Task: estimate the PET-OMat-S (machine-learned potential) result for RbGaS₂ in Ama2.
Answer: unit cell volume (Z = 4) 538.3 Å³

Q: What does DFT-PBEsol give for YSc₂AlInN₅ in Cm?
A: The volume of the conventional unit cell (Z = 2) is 231.6 Å³.

Q: What does r2SCAN+rVV10 give for ordered Cd₀.₂Mg₀.₈Se₀.₆Te₀.₄ in Cm?
A: The cell volume V (20 atoms) is 581.0 Å³.

Task: estimate the DFT-r2SCAN result for Sc₂Cu₃AgAl₆ in P6̄m2.
Answer: unit cell volume (12 atoms) 193.9 Å³

Task: estimate the PBE+D3 result for LiEuPSe₄ in Ama2.
Answer: cell volume V (28 atoms) 676.2 Å³ and volume per atom 24.15 Å³

Task: estimate the EAM (force field) result for Ti₆TaAl₅ in Cmmm.
Answer: conventional cell volume (Z = 2) 434.6 Å³ and volume per atom 18.11 Å³

Q: What does DFT-r2SCAN give for LiMoPO in Pmma?
A: The cell volume V (8 atoms) is 114.3 Å³.

Task: estimate the MACE-MPA-0 (machine-learned potential) result for ordered ZnS₀.₅Se₀.₅ in P3m1.
Answer: unit cell volume (16 atoms) 351.6 Å³ and volume per atom 21.97 Å³

Q: What does DFT-PBEsol give for D019 Ti₃Ga?
A: The cell volume is 125.3 Å³, the number of atoms in the cell is 8 and the volume per atom is 15.66 Å³.

Task: estimate the DFT-r2SCAN result for Rb₂ZnTiO₄ in Cc.
Answer: conventional cell volume (Z = 4) 549.8 Å³

Task: estimate the DFT-r2SCAN result for ordered Ga₀.₂Sc₀.₄Al₀.₄N in C2/m.
Answer: unit cell volume 392.7 Å³ and number of atoms in the cell 40

Q: What does DFT (LDA) give for Ga₄TeSeS₂ in P3m1?
A: The unit cell volume is 184.8 Å³ and the number of formula units Z is 1.

Task: estimate the SevenNet-0 (machine-learned potential) result for AgIn2 in I4/mmm.
Answer: conventional cell volume 138.9 Å³ and number of atoms in the cell 6

Q: What does HSEsol give for Zn₂ZrTiN₄ in P3m1?
A: The conventional cell volume is 89.36 Å³ and the number of formula units Z is 1.

Q: What does r2SCAN+D3 give for pyrite-type OsSe₂?
A: The unit cell volume is 210.7 Å³ and the number of atoms in the cell is 12.

Task: estimate the DFT-r2SCAN result for SrMgIn2Al in I-4m2.
Answer: unit-cell volume 262.7 Å³, number of atoms in the cell 10 and volume per atom 26.27 Å³

Task: estimate the r2SCAN+D3(BJ) result for In₄TeSe₂S in P3m1.
Answer: conventional cell volume 239.5 Å³ and number of formula units Z 1

Q: What does DFT-r2SCAN give for Nb2CoSi2 in C2/m?
A: The conventional cell volume is 283.0 Å³, the number of formula units Z is 4 and the volume per atom is 14.15 Å³.

Task: estimate the DFT-r2SCAN result for PbCr₂S₄ in Fd3̄m.
Answer: unit-cell volume (56 atoms) 1219 Å³ and volume per atom 21.77 Å³

Q: What does DFT-r2SCAN give for Na₃In₂GaO₆ in P3̄1m?
A: The volume of the conventional unit cell is 143.2 Å³ and the number of atoms in the cell is 12.

Q: What does DFT-r2SCAN give for Zn3SnTe4 in I-42m?
A: The unit cell volume is 519.0 Å³, the number of atoms in the cell is 16 and the volume per atom is 32.44 Å³.

Q: What does DFT-PBEsol give for Ba₂CrVSO₅ in I4mm (remark: not the ground state)?
A: The cell volume (20 atoms) is 268.6 Å³ and the volume per atom is 13.43 Å³.

Task: estimate the r2SCAN+U+rVV10 result for Mg₂VBr₆ in C2/m.
Answer: conventional cell volume (Z = 2) 472.9 Å³

Q: What does PET-OMat-S+D3(BJ) (machine-learned potential) give for LuNiP in F-43m?
A: The volume of the conventional unit cell is 192.6 Å³ and the number of formula units Z is 4.